r2SCAN gives InSnTi6 (space group Amm2, #38) an energy above hull of 7 meV/atom, a cohesive energy of 4.48 eV/atom, a states at Fermi level of 0.88 per eV per atom, an unenhanced Sommerfeld coefficient of 16.64 mJ/(mol K²), a density of 5.97 g/cm³ and a formation energy with spin-orbit coupling of -0.265 eV/atom.
r2SCAN predicts that Na3O12Ta4Yb (space group Pm, #6) has an energy above hull of 7 meV/atom, a cohesive energy of 6.53 eV/atom, a states at Fermi level of 0.20 per eV per atom, an unenhanced Sommerfeld coefficient of 9.6 mJ/(mol K²), a density of 8.12 g/cm³ and a formation energy with spin-orbit coupling of -2.969 eV/atom.
r2SCAN gives Nb2RuTa2 (space group I4/mmm, #139) an energy above hull of 0.0 meV/atom, a cohesive energy of 7.27 eV/atom, a states at Fermi level of 0.56 per eV per atom, an unenhanced Sommerfeld coefficient of 6.55 mJ/(mol K²), a density of 12.69 g/cm³ and a formation energy with spin-orbit coupling of -0.260 eV/atom.
r2SCAN predicts that RuAl8 (space group I4/mmm) has an energy above hull of 94 meV/atom, a cohesive energy of 4.07 eV/atom, a states at Fermi level of 0.42 per eV per atom, an unenhanced Sommerfeld coefficient of 8.91 mJ/(mol K²) and a density of 3.84 g/cm³.
r2SCAN+U gives Ac2BiNiO6 (space group C2/m, #12) an energy above hull of 93 meV/atom, a states at Fermi level of 0.13 per eV per atom, an unenhanced Sommerfeld coefficient of 3.1 mJ/(mol K²), a density of 9.35 g/cm³ and a formation energy with spin-orbit coupling of -2.399 eV/atom.
r2SCAN gives AlTi9Zn2 (space group P4/mmm, #123) an energy above hull of 24 meV/atom, a cohesive energy of 4.22 eV/atom, a states at Fermi level of 0.98 per eV per atom, an unenhanced Sommerfeld coefficient of 27.8 mJ/(mol K²) and a density of 5.01 g/cm³.
r2SCAN gives O4RhRu (space group P21/c, #14) an energy above hull of 0.0 meV/atom, a cohesive energy of 4.95 eV/atom, a states at Fermi level of 0.34 per eV per atom, an unenhanced Sommerfeld coefficient of 4.80 mJ/(mol K²) and a density of 7.13 g/cm³.
r2SCAN predicts that CrMn2Fe6 (space group C2/m) has an energy above hull of 76 meV/atom, a cohesive energy of 4.14 eV/atom, a states at Fermi level of 0.52 per eV per atom, an unenhanced Sommerfeld coefficient of 11.16 mJ/(mol K²) and a density of 7.45 g/cm³.
r2SCAN gives Al12Co (space group Im-3, #204) an energy above hull of 67 meV/atom, a cohesive energy of 3.73 eV/atom, a states at Fermi level of 0.40 per eV per atom, an unenhanced Sommerfeld coefficient of 12.2 mJ/(mol K²) and a density of 3.12 g/cm³.
r2SCAN gives Co6NiPt5 (space group Immm, #71) an energy above hull of 19 meV/atom, a cohesive energy of 5.23 eV/atom, a states at Fermi level of 0.65 per eV per atom, an unenhanced Sommerfeld coefficient of 18.4 mJ/(mol K²), a density of 14.83 g/cm³ and a formation energy with spin-orbit coupling of -0.105 eV/atom.
r2SCAN gives AlB2Co5Mg2 (space group P4/mbm, #127) an energy above hull of 19 meV/atom, a cohesive energy of 4.52 eV/atom, a states at Fermi level of 0.40 per eV per atom, an unenhanced Sommerfeld coefficient of 9.5 mJ/(mol K²) and a density of 6.18 g/cm³.
r2SCAN predicts that Fe4Ni7Rh (space group P-1, #2) has an energy above hull of 65 meV/atom, a cohesive energy of 4.81 eV/atom, a states at Fermi level of 0.66 per eV per atom, an unenhanced Sommerfeld coefficient of 18.8 mJ/(mol K²) and a density of 8.99 g/cm³.
r2SCAN predicts that NaTiNbSe4 (space group Cm) has an energy above hull of 59 meV/atom, a cohesive energy of 4.40 eV/atom, a states at Fermi level of 0.24 per eV per atom, an unenhanced Sommerfeld coefficient of 3.92 mJ/(mol K²) and a density of 4.83 g/cm³.
r2SCAN predicts that Ag2Pd8Rh (space group C2/m, #12) has an energy above hull of 39 meV/atom, a cohesive energy of 3.99 eV/atom, a states at Fermi level of 1.00 per eV per atom, an unenhanced Sommerfeld coefficient of 25.9 mJ/(mol K²) and a density of 11.56 g/cm³.
r2SCAN gives A15 AuV3 an energy above hull of 0.0 meV/atom, a cohesive energy of 4.48 eV/atom, a states at Fermi level of 1.23 per eV per atom, an unenhanced Sommerfeld coefficient of 11.60 mJ/(mol K²), a density of 9.97 g/cm³ and a formation energy with spin-orbit coupling of -0.158 eV/atom.
r2SCAN gives GeMg2Pt5 (space group Pbam, #55) an energy above hull of 0.0 meV/atom, a cohesive energy of 5.20 eV/atom, a states at Fermi level of 0.12 per eV per atom, an unenhanced Sommerfeld coefficient of 2.24 mJ/(mol K²), a density of 15.15 g/cm³ and a formation energy with spin-orbit coupling of -0.702 eV/atom.